Ba2La2NiW2O12 [R-3m]
functional: r2SCAN+U
total spin moment: 2.00 μB/formula unit